At the r²SCAN+rVV10 level, monoclinic arsenic selenide in P2₁/c, #14 shows an rms displacement of As along the a axis at 298 K of 0.135 Å, a root mean square displacement (RMSD) of As along the crystallographic b axis at 298 K of 0.141 Å, a u_rms,∥c(As, 298 K) of 0.108 Å, an rms displacement of Se along the a axis at 298 K of 0.149 Å, a root mean square displacement (RMSD) of Se along the crystallographic b axis at 298 K of 0.138 Å and a u_rms,∥c(Se, 298 K) of 0.120 Å. According to r²SCAN+rVV10, CsRb2As2 in C2/m has a net magnetic moment μ of 0.00 μ_B/atom. According to r²SCAN+rVV10, bismuth(III) sulfide in C2/m, #12 has a C11 of 103 GPa, a C12 of 32.2 GPa, a C13 of 32.2 GPa, a C22 of 89.9 GPa, a C23 of 37.9 GPa and a C33 of 79.1 GPa. At the r²SCAN level, AlCoCuNi in Pmmm shows a lowest zone-center optical phonon frequency (negative if imaginary) of 148.0 cm-1. At the r²SCAN level, ScMgRh2 in P4/mmm shows an absorption cross section per unit volume of a small sphere in water from 400 to 700 nm of 23 μm²/μm³ and an absorption cross section per unit volume of a small sphere in water from 700 to 1350 nm of 5.5 μm²/μm³. At the r²SCAN level, Ba₂ZnCoO₂Te₂ in P3m1, #156 shows a Curie–Weiss temperature of -172 K. According to HSE, MgCdS₂ in P4̄m2, #115 has a polycrystalline shear modulus in the Voigt-Reuss-Hill approximation of 19.79 GPa, a Young's modulus E in the Hill approximation of 53.43 GPa, a mixing energy relative to CdS and MgS in the F4̄3m structure of 0.382 meV per atom, a Poisson's ratio (Voigt–Reuss–Hill average) of 0.350, a longitudinal wave velocity of the polycrystalline aggregate of 4.969 km/s and a transverse acoustic velocity v_T in polycrystalline form of 2.389 km/s. At the rVV10+U level, GeSnSeTe in R3̄m, #166 shows a mean density of states in a window of roughly ±0.2 eV centred on E_F of 0.015 states/eV per atom. According to r²SCAN+U, Na₂FeCl₂F₄ in C2/m, #12 has an average volume per atom of 16.1 Å³/atom. According to r²SCAN, Ta₃W₂ in I4/mmm, #139 has an interband contribution to ε_2 at 0.5 eV of 57, an interband contribution to ε_2 at 0.75 eV of 35, an interband contribution to ε_2 at 1 eV of 22, an interband contribution to ε_2 at 1.25 eV of 14, an interband contribution to ε_2 at 1.5 eV of 14 and an interband contribution to ε_2 at 2 eV of 20. At the r²SCAN+rVV10 level, P63/mmc Hf(0001) on P63mc InN(11-20) (remark: this method failed a lab check: work of separation) shows a work of separation of 4.69 J m-2. At the HSE level, a (112̄0)-oriented surface of Ti₃VC₂P₂ in P3m1, #156 (thickness t = 4.7 Å) shows a mean density of states in a window of roughly ±0.2 eV centred on E_F of 0.303 states/eV per atom. According to r²SCAN, Ca₂BiO₄ in Fd3̄m, #227 has an incompressibility of 107 GPa. At the r²SCAN level, the (100) surface of Sr2HfGeO6 in P4/mmm (ending in Sr2O2 over HfGeO4, from the bulk band edges) shows a surface ionisation energy of 4.30 eV. According to r²SCAN, BaBiO3 in R-3 has an EFG tensor eigenvalue V_zz for Ba of 4.38 ×10²¹ V/m², an asymmetry parameter of the electric field gradient at Ba of 0.00, a magnitude of C_Q(Ba) of 25.0 MHz, a maximum barium nuclear quadrupole resonance (NQR) frequency of 12.5 MHz and an asymmetry parameter of the electric field gradient at Bi of 0.00. At the r²SCAN+rVV10 level, K₄VS₄ in P4₂/nmc, #137 shows an effective mass of electrons in the (001) plane of 6.3 m_0 and an electron effective mass along c of 7.2 m_0. At the r²SCAN level, TlIn₃F₁₀ in Pmma, #51 (remark: has imaginary modes) shows a most negative phonon frequency of -22 cm-1, a highest lattice vibrational frequency of 591 cm-1 and a highest long-wavelength LO phonon frequency ω_LO of 587 cm-1. At the HSE level, KCoCdH₆ in P312, #149 shows a computed minimum vertical gap between the valence and conduction bands of 4.12 eV and a computed E_gap with SO coupling of 3.38 eV. At the MACE-MPA-0+D3(BJ) (machine-learned potential) level, Ga2Te2S3 in C2/m shows a ΔH_f of -0.36 eV/atom. At the r²SCAN level, Hf₂Au₂In in P4₂/mnm, #136 shows a ΔH_f of -0.52 eV/atom. At the HSE level, HfZr2Cu in P4/mmm (+1.6% biaxial strain in the (001) plane) shows a mean density of states in a window of roughly ±0.2 eV centred on E_F of 0.677 states/eV per atom, a Fermi velocity averaged over the Fermi surface of 3.156 10⁵ m/s, an energy difference ΔE with respect to the unstrained lattice of 4.956 meV per atom and a half-trace of the in-plane stress tensor (compression negative) of 2.157 GPa. At the r²SCAN level, Hf₅Ge₂Si₂ in Cmce, #64 shows a worst-axis resistivity scaling figure of merit ρ_0 × λ of 24.2 ×10⁻¹⁶ Ω m². At the r²SCAN level, La₃Ni₈Cu in R3m, #160 shows an EFG tensor eigenvalue V_zz for Cu of -1.38 ×10²¹ V/m², an asymmetry parameter of the electric field gradient at Cu of 0.00, a magnitude of C_Q(Cu) of 7.32 MHz and a maximum copper nuclear quadrupole resonance (NQR) frequency of 3.66 MHz. At the r²SCAN level, Sr3Sc(BO3)3 in R-3 shows an incompressibility of 88 GPa.